DFT results

| Formula | Symmetry | Method | Bulk modulus B [GPa] | experiment |
|---|---|---|---|---|
| BaVSi2O6 | I4/m | r2SCAN+U | 77 | - |
| scandium monotelluride | P6_3/mmc | r2SCAN meta-GGA | 69 | - |
| rock-salt barium monosulfide | - | DFT (PBE) | 42 | bulk modulus 55.1 GPa (powder, isothermal, pressure derivative assumed 5.5, static compression) |
| MgMnVF6 | P42nm | r2SCAN+U | 102 | - |
| Ta4Ru3 | P6/mmm | MACE-MPA-0 (machine-learned potential) | 235 | - |
| Y5Pd2Sb | I4/mcm | r2SCAN meta-GGA | 70 | - |
| LuRhGe2 | Immm | r2SCAN+rVV10 | 132 | - |
| sodium triniobate | Ibam | r2SCAN meta-GGA | 188 | - |
| Mn3TeO6 | R-3 | r2SCAN+U | 130 | - |
| Zr2NiSi | P21/m | r2SCAN meta-GGA | 143 | - |
| Ba3SeS2 | P-3m1 | r2SCAN+rVV10 | 44 | - |
| YPd6Cu | P4/mmm | r2SCAN meta-GGA | 153 | - |
| corundum-type cobalt sesquioxide | - | r2SCAN+U | 276 | - |
| NaScP2O7 | P21/c | r2SCAN meta-GGA | 61 | - |
| CeRu2Si2 | I4/mmm | BEEF-vdW | 141 | - |
| Ge2VO6 | P21/c | r2SCAN+U | 65 | - |